Simulation summary

formula  symmetry  theory  calculated band gap [eV]
CsRb2SbF6  R3, #146  WC  4.43